{"formula": "L12 Pd3V", "xc": "WC", "DOS within ~0.2 eV of EF [states/eV per atom]": 1.204, "near-EF spin polarization [%]": 88.29, "maximum spin magnetic moment on a single atom [μB]": 1.349}
{"formula": "Rh2RuSn3U3", "sg": "P-6", "case": "under biaxial strain of +1.5% in the (0001) plane", "xc": "r2SCAN", "remark": "doubtful", "DOS within ~0.2 eV of EF [states/eV per atom]": 0.858, "near-EF spin polarization [%]": 55.94, "maximum spin magnetic moment on a single atom [μB]": 2.127, "strain energy [meV/atom]": 4.476, "average in-plane normal stress (+ tensile, − compressive) [GPa]": 2.324}
{"formula": "Pd2Tl3", "sg": "P-3m1", "case": "under biaxial strain of -1.6% in the (10-10) plane", "xc": "PBEsol", "DOS within ~0.2 eV of EF [states/eV per atom]": 0.278, "strain energy [meV/atom]": 4.304, "average in-plane normal stress (+ tensile, − compressive) [GPa]": -2.006}
{"formula": "AgAl3", "sg": "P4/nmm", "xc": "HSE06", "remark": "doubtful: differences from other cells or methods may come from unequal k-meshes, smearings or other settings", "DOS within ~0.2 eV of EF [states/eV per atom]": 0.300}
{"formula": "Zn2InP2", "sg": "I4/mmm", "xc": "LDA", "DOS within ~0.2 eV of EF [states/eV per atom]": 0.371}
{"formula": "Y4Ru3Ni", "sg": "I4/mmm", "xc": "r2SCAN", "DOS within ~0.2 eV of EF [states/eV per atom]": 0.552}
{"formula": "CdGaIr2", "sg": "P4/mmm", "xc": "r²SCAN+SOC", "DOS within ~0.2 eV of EF [states/eV per atom]": 0.304}
{"formula": "MgPdZn", "sg": "Amm2", "xc": "HSE06", "DOS within ~0.2 eV of EF [states/eV per atom]": 0.212}
{"formula": "ordered Sn0.875Si0.125", "sg": "R3m", "case": "under biaxial strain of +0.75% in the (11-20) plane", "xc": "optB88-vdW", "DOS within ~0.2 eV of EF [states/eV per atom]": 0.087}
{"formula": "Ag4InSc5", "sg": "P4/mmm", "xc": "HSE06", "DOS within ~0.2 eV of EF [states/eV per atom]": 0.554}
{"formula": "GaIr2Mg", "sg": "Fm-3m", "xc": "PBEsol", "DOS within ~0.2 eV of EF [states/eV per atom]": 0.281, "mean carrier speed at the Fermi energy [10⁵ m/s]": 9.041}
{"formula": "BiN2U2", "sg": "I4/mmm", "case": "under biaxial strain of +2.4% in the (001) plane", "xc": "WC", "DOS within ~0.2 eV of EF [states/eV per atom]": 1.752, "near-EF spin polarization [%]": 97.80, "maximum spin magnetic moment on a single atom [μB]": 1.387}
{"formula": "tantalum(IV) selenide (TaSe2)", "sg": "R-3m", "xc": "r²SCAN+D3(BJ)", "DOS within ~0.2 eV of EF [states/eV per atom]": 0.541, "mean carrier speed at the Fermi energy [10⁵ m/s]": 4.947}
{"formula": "Mn2RhB2", "sg": "Cmmm", "case": "+4.5% shear strain between [010] and [001]", "xc": "HSE06", "DOS within ~0.2 eV of EF [states/eV per atom]": 0.219, "near-EF spin polarization [%]": 35.53, "maximum spin magnetic moment on a single atom [μB]": 3.759, "strain energy [meV/atom]": 9.108, "shear component of the stress tensor [GPa]": 6.068}
{"formula": "SrPd2GeP", "sg": "I4mm", "xc": "r²SCAN-L", "DOS within ~0.2 eV of EF [states/eV per atom]": 0.452}
{"formula": "Fe3B2", "sg": "P4/mbm", "case": "(101) surface, 7.5 Å film", "xc": "PBEsol", "DOS within ~0.2 eV of EF [states/eV per atom]": 0.795, "near-EF spin polarization [%]": -25.42, "maximum spin magnetic moment on a single atom [μB]": 2.293}
{"formula": "TaPt6Sb", "sg": "P4/mmm", "xc": "WC", "DOS within ~0.2 eV of EF [states/eV per atom]": 0.742}
{"formula": "Heusler CuRh2Sn", "sg": "Fm-3m", "xc": "r2SCAN", "DOS within ~0.2 eV of EF [states/eV per atom]": 0.380, "mean carrier speed at the Fermi energy [10⁵ m/s]": 5.365}
{"formula": "AsZn4", "sg": "Pm-3m", "xc": "vdW-DF-cx", "DOS within ~0.2 eV of EF [states/eV per atom]": 0.363}
{"formula": "(100) MoTa3 surface", "sg": "P4/nmm", "case": "9.7 Å thin film", "xc": "PBEsol", "DOS within ~0.2 eV of EF [states/eV per atom]": 1.223}
{"formula": "AsLaNi", "sg": "I41md", "case": "keeping the LaPtAs lattice", "xc": "HSE06", "DOS within ~0.2 eV of EF [states/eV per atom]": 0.235}
{"formula": "CaCd2GeSi", "sg": "I4mm", "case": "keeping the CaAg2GeSi lattice", "xc": "HSE06", "DOS within ~0.2 eV of EF [states/eV per atom]": 0.245}
{"formula": "(100) HfSi2Ta2Zr surface", "sg": "I4mm", "case": "7.6 Å thin film", "xc": "BEEF-vdW", "DOS within ~0.2 eV of EF [states/eV per atom]": 1.012}
{"formula": "CrMoN4V2", "sg": "P-6m2", "xc": "TM", "DOS within ~0.2 eV of EF [states/eV per atom]": 0.487}